First-principles data

CuLaSrSe2S (space group Cmcm) / r2SCAN+rVV10 shifted to the HSE06 gap / refractive index na at 589 nm: 2.75 / n (E ∥ b, λ = 589 nm): 2.71 / RI at 589 nm (along c): 2.75
Sr2CaP2 (space group Cmc21) / r2SCAN+rVV10 shifted to the HSE06 gap / refractive index na at 589 nm: 3.05 / n (E ∥ b, λ = 589 nm): 2.86 / RI at 589 nm (along c): 2.91
VZnLa2O6 (space group P21/c) / r2SCAN+U shifted to the HSE06 gap / n(589 nm) at 7° from the b axis: 2.19 / n(589 nm) at 13° from the a axis: 2.20 / refractive index n for 589 nm light polarised at 24° to the c axis: 2.30
YTlNa2Br6 (space group R3) / r2SCAN+rVV10 shifted to the HSE06 gap / n(E ⊥ c) at 589 nm: 1.90 / RI at 589 nm (along c): 1.89
CaSe2O5 (space group C2/c) / r2SCAN shifted to the HSE06 gap / refractive index approximately perpendicular to (001) at a wavelength of 589 nm: 1.69 / n (E ∥ b, λ = 589 nm): 1.90 / n(589 nm) at 3° from the a axis: 1.95
InKSb (space group C2/m) / r2SCAN+rVV10 shifted to the HSE06 gap / refractive index n for 589 nm light polarised at 8° to the c axis: 3.28 / n (E ∥ b, λ = 589 nm): 4.20 / n(589 nm) nearly ⊥ bc: 4.40
MgCuRbCl6 (space group C2) / r2SCAN+rVV10 shifted to the HSE06 gap / n (E ∥ b, λ = 589 nm): 1.21 / refractive index n for 589 nm light polarised at 45° to the c axis: 1.31 / n(589 nm) at 38° from the a axis: 1.50
CoNb2O6 (space group C2/m) / r2SCAN+U shifted to the HSE06 gap / n (E ∥ b, λ = 589 nm): 2.31 / refractive index n for 589 nm light polarised at 42° to the c axis: 2.51 / n(589 nm) at 20° from the a axis: 2.64
NaDyS2 (space group R-3m) / r2SCAN shifted to the HSE06 gap / n(E ⊥ c) at 589 nm: 2.35 / RI at 589 nm (along c): 2.22
MgBa4Ge2N6 (space group Fddd) / r2SCAN shifted to the HSE06 gap / refractive index na at 589 nm: 2.48 / n (E ∥ b, λ = 589 nm): 2.43 / RI at 589 nm (along c): 2.47
PuAgNaCl5 (space group C2/c) / r2SCAN+rVV10 shifted to the HSE06 gap / n(589 nm) at 25° from the a axis: 1.71 / n (E ∥ b, λ = 589 nm): 1.75 / refractive index n for 589 nm light polarised at 39° to the c axis: 1.76
C13H9ClN4OS (space group P-1) / r2SCAN+rVV10 shifted to the HSE06 gap / n(589 nm) at 18° from the b axis: 1.76 / n(589 nm) at 34° from the a axis: 1.94 / refractive index n for 589 nm light polarised at 44° to the c axis: 2.11
WCa2O5 (space group C2) / r2SCAN shifted to the HSE06 gap / n (E ∥ b, λ = 589 nm): 1.87 / n(589 nm) nearly ⊥ bc: 1.94 / refractive index n for 589 nm light polarised at 8° to the c axis: 1.99
Na2KBN2 (space group I4/mmm) / r2SCAN shifted to the HSE06 gap / n(E ⊥ c) at 589 nm: 1.72 / RI at 589 nm (along c): 1.92
FeLi6Cl8 (space group I4/mmm) / r2SCAN+U shifted to the HSE06 gap / n(E ⊥ c) at 589 nm: 1.76 / RI at 589 nm (along c): 1.75
Rb3NaTe2O6 (space group P-3m1) / r2SCAN shifted to the HSE06 gap / n(E ⊥ c) at 589 nm: 1.80 / RI at 589 nm (along c): 1.70
SrH2BrF8 (space group P-1) / r2SCAN shifted to the HSE06 gap / n(589 nm) at 42° from the b axis: 1.70 / n(589 nm) at 27° from the a axis: 1.78 / refractive index n for 589 nm light polarised at 23° to the c axis: 1.92
SnLaF7 (space group P21/c) / r2SCAN shifted to the HSE06 gap / refractive index approximately perpendicular to (001) at a wavelength of 589 nm: 1.46 / n (E ∥ b, λ = 589 nm): 1.46 / n(589 nm) at 9° from the a axis: 1.47
EuSiP2O8 (space group C2/m) / r2SCAN shifted to the HSE06 gap / n(589 nm) at 3° from the a axis: 1.65 / n (E ∥ b, λ = 589 nm): 1.65 / refractive index approximately perpendicular to (001) at a wavelength of 589 nm: 1.67
AlFe2O4 (space group I-4m2) / r2SCAN+U shifted to the HSE06 gap / n(E ⊥ c) at 589 nm: 1.51 / RI at 589 nm (along c): 2.11
C12H10Cu3I3N6 (space group P-1) / r2SCAN+rVV10 shifted to the HSE06 gap / n(589 nm) at 12° from the a axis: 1.91 / n(589 nm) at 19° from the b axis: 2.16 / refractive index n for 589 nm light polarised at 9° to the c axis: 2.24
ScCuBi2Se5 (space group Cmc21) / r2SCAN shifted to the HSE06 gap + spin-orbit coupling / refractive index na at 589 nm: 4.50 / n (E ∥ b, λ = 589 nm): 4.44 / RI at 589 nm (along c): 4.04
MnAsO2At (space group P21/m) / r2SCAN shifted to the HSE06 gap / refractive index n for 589 nm light polarised at 42° to the c axis: 2.49 / n (E ∥ b, λ = 589 nm): 2.58 / n(589 nm) at 28° from the a axis: 2.60
BaMg5Bi4 (space group P-3m1) / r2SCAN+rVV10 shifted to the HSE06 gap / n(E ⊥ c) at 589 nm: 4.71 / RI at 589 nm (along c): 4.15